Calculated properties

crystal & symmetry & functional & result & experiment \\
\hline
LiCmO$_{2}$ & No. 14 & r²SCAN & hull distance 0.0 meV per atom; cohesive energy per atom 5.70 eV per atom; density 9.84 g cm⁻³; net magnetisation 0.00 μB per formula unit; formation energy with SOC -2.923 eV per atom & - \\
PuPaBa$_{2}$O$_{6}$ & No. 14 & r²SCAN & hull distance 0.0 meV per atom; cohesive energy per atom 6.58 eV per atom; density 8.08 g cm⁻³; formation energy with SOC -3.514 eV per atom & PuPaBa2O6 (cubic, Fm-3m): density = 8.34 g/cm³ \\
Rb2KUBr6 & C2/m & r2SCAN+U & hull distance 36 meV per atom; density 3.77 g cm⁻³ & - \\
RbAuI3 & C2/m & r2SCAN+rVV10 & hull distance 0.0 meV per atom; cohesive energy per atom 2.55 eV per atom; density 5.54 g cm⁻³; formation energy with SOC -0.737 eV per atom & - \\
Pa$_{2}$MgRb$_{2}$Te$_{6}$ & No. 12 & r2SCAN+rVV10 & hull distance 30 meV per atom; cohesive energy per atom 4.07 eV per atom; density 5.41 g cm⁻³; formation energy with SOC -1.134 eV per atom & - \\
Mn$_{5}$Cu$_{3}$Cl$_{16}$ & No. 8 & r2SCAN+U & hull distance 44 meV per atom; density 3.22 g cm⁻³ & - \\
C$_{20}$H$_{12}$ClFO$_{2}$S & No. 2 & r2SCAN+rVV10 & hull distance 268 meV per atom; cohesive energy per atom 5.32 eV per atom; density 1.60 g cm⁻³ & - \\
BaPbO2 & P21/c & r²SCAN & hull distance 33 meV per atom; cohesive energy per atom 4.70 eV per atom; density 7.73 g cm⁻³; formation energy with SOC -2.014 eV per atom & - \\
zinc blende MnTe & - & r2SCAN+rVV10 & hull distance 29 meV per atom; cohesive energy per atom 3.52 eV per atom; density 4.91 g cm⁻³; formation energy with SOC -0.529 eV per atom & MnTe (P63/mmc): cohesive energy = 585 kJ/mol, or 3.03 eV per atom (heats of formation), formation enthalpy = -26.6 kcal/mol (298 K, calorimetry); MnTe (hexagonal, P63/mmc): density = 6 g/cm³ (298 K) \\
PdPbRb$_{2}$Br$_{6}$ & No. 225 & r2SCAN+rVV10 & hull distance 65 meV per atom; cohesive energy per atom 3.01 eV per atom; density 4.77 g cm⁻³; formation energy with SOC -1.174 eV per atom & - \\
In$_{2}$SrN$_{2}$ & No. 194 & r²SCAN & hull distance 0.0 meV per atom; cohesive energy per atom 3.70 eV per atom; density 6.52 g cm⁻³ & - \\
FrBr & No. 225 & r2SCAN+rVV10 & hull distance 55 meV per atom; density 5.03 g cm⁻³; formation energy with SOC -1.938 eV per atom & - \\
Rb2NaUCl8 & P2/m & r2SCAN+U & hull distance 92 meV per atom; density 2.67 g cm⁻³ & - \\
Cs4OIBr & P2_1/m & r2SCAN+rVV10 & hull distance 78 meV per atom; cohesive energy per atom 2.86 eV per atom; density 4.21 g cm⁻³; formation energy with SOC -1.581 eV per atom & - \\
AlNb$_{3}$P$_{6}$O$_{24}$ & No. 146 & r²SCAN & hull distance 0.0 meV per atom; cohesive energy per atom 5.94 eV per atom; density 3.09 g cm⁻³ & - \\
CuPbNa$_{2}$F$_{6}$ & No. 14 & r2SCAN+U & hull distance 65 meV per atom; density 5.12 g cm⁻³; formation energy with SOC -2.448 eV per atom & - \\
C$_{12}$H$_{9}$CoO$_{4}$ & No. 15 & r2SCAN+rVV10 & hull distance 222 meV per atom; cohesive energy per atom 5.28 eV per atom; density 1.95 g cm⁻³ & - \\
RbLiU2Se4 & Cmcm & r2SCAN+rVV10 & hull distance 5 meV per atom; cohesive energy per atom 4.74 eV per atom; density 6.55 g cm⁻³; formation energy with SOC -1.560 eV per atom & - \\
K$_{10}$Se$_{4}$S & No. 87 & r2SCAN+rVV10 & hull distance 1 meV per atom; cohesive energy per atom 2.83 eV per atom; density 2.26 g cm⁻³ & - \\
PbCs$_{2}$Br$_{3}$F & No. 71 & r2SCAN+rVV10 & hull distance 63 meV per atom; cohesive energy per atom 3.35 eV per atom; density 4.63 g cm⁻³; formation energy with SOC -1.875 eV per atom & - \\
Fr2LuInI6 & Fm-3m & r2SCAN+rVV10 & hull distance 43 meV per atom; density 5.21 g cm⁻³; formation energy with SOC -1.393 eV per atom & - \\
MnCaO$_{2}$ & No. 166 & r2SCAN+U & hull distance 23 meV per atom; density 4.30 g cm⁻³ & - \\
Cd$_{2}$VO$_{7}$P & No. 8 & r²SCAN & hull distance 0.0 meV per atom; cohesive energy per atom 4.89 eV per atom; density 4.77 g cm⁻³ & - \\
SnPdSe$_{3}$ & No. 12 & r2SCAN+rVV10 & hull distance 46 meV per atom; cohesive energy per atom 3.58 eV per atom; density 5.80 g cm⁻³; formation energy with SOC -0.368 eV per atom & - \\